Calculated properties

| crystal | symmetry | functional | E(VB) − E(VB−1) [eV] |
|---|---|---|---|
| rhombohedral Ca$_2$BiSbO$_6$ | R3 | r²SCAN | 1.13 |